Y2AlCoO6 (space group P-6m2) by MACE-MPA-0 (machine-learned potential) (remark: not the ground state) → cell volume V 123.8 Å³, number of formula units Z 1
HfPd4Au (space group F-43m) by GGA-PBEsol → unit-cell volume 385.4 Å³, number of atoms in the cell 24
BCaPt₂ (space group P6₂22) by r²SCAN → conventional cell volume (12 atoms) 194.9 Å³
HgI₂ (space group Ibam) by HSE06+D3 → volume of the conventional unit cell 455.9 Å³, number of formula units Z 4
C₂MoW (space group R3̄m) by GGA-PBEsol → unit cell volume (hexagonal axes) 122.8 Å³, number of formula units Z 3
Co₄CuTi (space group F4̄3m) by r²SCAN (remark: doubtful) → cell volume 288.0 Å³, number of formula units Z 4, volume per atom 12.00 Å³
BiCuO₂ (space group R3̄m) by r²SCAN → cell volume V (hexagonal axes) 206.4 Å³, number of formula units Z 3
CuK₃Mn₂Te₄ (space group Cm) by r²SCAN → conventional cell volume (20 atoms) 673.0 Å³